Simulation summary

1. Rb4Co3ZnF12 (Cmmm, No. 65): PBE+U volume of the unit cell (40 atoms) 584.8 Å³
2. Lu3As2Se (Immm, No. 71): r2SCAN+rVV10 volume of the unit cell 267.8 Å³, number of formula units Z 2
3. WRu5Al4 (P4/mmm): PET-OMAD-S (machine-learned potential) volume of the unit cell 134.6 Å³, number of atoms in the cell 10
4. PtCu (Pmmn, No. 59): PBEsol volume of the unit cell (Z = 2) 53.53 Å³
5. IrCuMg4 (P4/mmm, No. 123): PBEsol volume of the unit cell (6 atoms) 119.6 Å³, volume per atom 19.93 Å³
6. ScBN2 (C2/m, No. 12): PBE volume of the unit cell 149.2 Å³, number of formula units Z 4
7. InP (P-6m2): PBEsol volume of the unit cell 42.11 Å³, number of formula units Z 1
8. LiHClBr (Cm, No. 8): PET-OMat-S (machine-learned potential) volume of the unit cell (Z = 2) 190.0 Å³, volume per atom 23.75 Å³
9. vanadium ditelluride (R3m, No. 160): rev-vdW-DF2 volume of the unit cell (hexagonal axes) 224.3 Å³, number of atoms in the cell 9, volume per atom 24.92 Å³
10. Pt8Ag3PdGe4 (Cm, No. 8): PBEsol volume of the unit cell 492.5 Å³, number of atoms in the cell 32
11. Ti2Ir2SiGe (Pmn21, No. 31): PBEsol volume of the unit cell (12 atoms) 175.8 Å³
12. BeZn5Te6 (P3m1, No. 156): PBEsol volume of the unit cell 323.2 Å³, number of formula units Z 1